DFT results

* MAX-phase Ta$_2$GaC(0001) surface: r2SCAN E$_{ads}$(H) from r2SCAN -1.195 eV
* L10 NiCu(101) surface (P4/mmm, No. 123): r2SCAN E$_{ads}$(H) from r2SCAN -0.559 eV, E$_{ads}$ of CO (r2SCAN) -2.01 eV, r2SCAN adsorption energy of H relative to that of CO 1.45 eV
* tetragonal KAu$_3$Tl$_4$(112) surface (P4/mmm, No. 123): r2SCAN E$_{ads}$(H) from r2SCAN 0.27 eV, E$_{ads}$(Cl) from r2SCAN -1.13 eV, r2SCAN-calculated ΔΔE_ads(H − Cl) 1.40 eV